Simulation summary

1. LaCoGe<sub>2</sub> in Cmcm: DFT-r2SCAN volume of the unit cell (16 atoms) 310.4 Å³
2. Na2SeI6 in Fddd: r2SCAN+rVV10 volume of the unit cell 2704 Å³, number of formula units Z 8
3. Al<sub>5</sub>P<sub>2</sub>As<sub>2</sub>Sb in R3m: DFT-r2SCAN volume of the unit cell (hexagonal axes, 30 atoms) 693.5 Å³, volume per atom 23.12 Å³
4. Al2Zr2Se3S3 in Pm: DFT-r2SCAN volume of the unit cell 213.2 Å³, number of formula units Z 1
5. NiAl<sub>5</sub> in P4/mmm: DFT-PBEsol volume of the unit cell (Z = 1) 88.42 Å³
6. KPbP in P63mc: r2SCAN+rVV10 volume of the unit cell (Z = 2) 183.6 Å³, volume per atom 30.60 Å³
7. LaAu<sub>2</sub>ZnGa<sub>2</sub> in P-3m1: PET-MAD-S 1.6 (machine-learned potential) volume of the unit cell (Z = 1) 119.5 Å³, volume per atom 19.92 Å³
8. Tc2N in P63/mmc: r2SCAN+rVV10 volume of the unit cell 66.36 Å³, number of atoms in the cell 6
9. AlIn<sub>3</sub>AsSb<sub>3</sub> in Pmm2: HISS+SOC volume of the unit cell 248.7 Å³, number of atoms in the cell 8, volume per atom 31.09 Å³
10. Bi2S2BrI in Pmm2: r2SCAN+D3(BJ) volume of the unit cell 197.9 Å³, number of formula units Z 1
11. CdHgSeTe in P3m1: PET-OMAD-S (machine-learned potential) volume of the unit cell 125.9 Å³, number of formula units Z 1
12. Co2IrPd in P21/m: DFT-PBEsol volume of the unit cell 101.2 Å³, number of formula units Z 2